Calculated properties

We ran r2SCAN+D3(BJ) on monoclinic ordered HfTe1.5Se1.5 in Pm and found that its cell volume (8 atoms) is 210.1 Å³ and its volume per atom is 26.26 Å³. We ran r2SCAN+rVV10 on monoclinic KNbOBr4 in C2 and found that its cell volume is 379.1 Å³ and its number of formula units Z is 2. We ran MACE-MPA-0 (machine-learned potential) on Ga3As2N in I-4m2 and found that its cell volume (Z = 2) is 229.0 Å³ and its volume per atom is 19.08 Å³. When tetragonal Ac2HfN2Te2 in I4/mmm is calculated with PBEsol, the cell volume (14 atoms) is 321.9 Å³. When orthorhombic Pt5Ga3 in Cmmm is calculated with PBE, the cell volume is 244.8 Å³ and the number of atoms in the cell is 16. When Y2SeS in R3m is calculated with r2SCAN, the cell volume (hexagonal axes, 12 atoms) is 274.9 Å³. We ran PET-OMat-S (machine-learned potential) on tetragonal EuPd2Ge2 in P4/nmm and found that its cell volume (Z = 2) is 196.5 Å³. When trigonal KAu3S2 in P-3m1 is calculated with r2SCAN, the cell volume is 162.4 Å³ and the number of atoms in the cell is 6. We ran PBEsol on trigonal Cs2UI6 in P-3m1 and found that its cell volume is 401.5 Å³ and its number of atoms in the cell is 9. We ran PET-OMAD-S (machine-learned potential) on body-centered tetragonal In (remark: doubtful) and found that its cell volume (2 atoms) is 51.19 Å³. When monoclinic Ru2O5 in C2/c is calculated with r2SCAN+U, the cell volume (Z = 4) is 298.2 Å³. When monoclinic AgZnB4C16N16 in C2/m is calculated with r2SCAN+rVV10, the cell volume is 1163 Å³ and the number of formula units Z is 2. When orthorhombic Bi12MnO20 in I222 is calculated with r2SCAN, the cell volume is 1061 Å³ and the number of atoms in the cell is 66. We ran HSE06 on tetragonal Fe7Pt in I4/mmm and found that its cell volume (16 atoms) is 209.9 Å³. We ran PBEsol on monoclinic LiSePS in Pm and found that its cell volume is 73.87 Å³ and its number of formula units Z is 1. When double perovskite La2ZnTiO6 is calculated with r2SCAN, the cell volume (20 atoms) is 247.2 Å³ and the volume per atom is 12.36 Å³. When monoclinic K2LiVBr6 in C2/m is calculated with r2SCAN+U+rVV10, the cell volume (20 atoms) is 569.0 Å³. We ran PET-OMAD-S (machine-learned potential) on tetragonal ordered InP0.5As0.5 in P-4m2 and found that its cell volume (8 atoms) is 214.3 Å³ and its volume per atom is 26.79 Å³. When MgZn4CdS6 in C2 is calculated with PBEsol, the cell volume is 495.2 Å³, the number of atoms in the cell is 24 and the volume per atom is 20.63 Å³. We ran r2SCAN on tetragonal Hf7Mo in P4/mmm and found that its cell volume (Z = 1) is 171.8 Å³. We ran MACE-MPA-0 (machine-learned potential) on FeCo5 in P-6m2 and found that its cell volume (Z = 1) is 66.96 Å³ and its volume per atom is 11.16 Å³. When cubic Cu2MgO4 in Fd-3m is calculated with r2SCAN+rVV10, the cell volume is 566.2 Å³ and the number of atoms in the cell is 56. We ran r2SCAN+rVV10 on orthorhombic Sc3TaN4 in Cmmm and found that its cell volume is 175.2 Å³ and its number of atoms in the cell is 16. We ran PBEsol on HfTi3O8 in P422 and found that its cell volume (12 atoms) is 118.2 Å³. When monoclinic Mg3P8Te3 in P21/m is calculated with r2SCAN+rVV10, the cell volume is 759.1 Å³, the number of formula units Z is 2 and the volume per atom is 27.11 Å³. When Na2CeAs2 in P-3m1 is calculated with r2SCAN+rVV10, the cell volume is 126.7 Å³ and the number of atoms in the cell is 5. We ran rev-vdW-DF2 on hexagonal MoReSe4 in P-6m2 and found that its cell volume is 121.6 Å³ and its number of formula units Z is 1. We ran r2SCAN on orthorhombic ZrTa5 in Cmmm and found that its cell volume is 224.9 Å³ and its number of atoms in the cell is 12. When monoclinic Rh2Hf3O9 in C2/c is calculated with r2SCAN, the cell volume (Z = 4) is 666.4 Å³. When orthorhombic W2Cr3Si in Amm2 is calculated with MACE-MPA-0 (machine-learned potential), the cell volume (12 atoms) is 157.9 Å³. We ran TPSS on cubic HfZrRe4 in F-43m and found that its cell volume is 411.9 Å³ and its number of formula units Z is 4. We ran PBEsol on Sc2S in P4/nmm and found that its cell volume is 120.0 Å³, its number of formula units Z is 2 and its volume per atom is 20.01 Å³.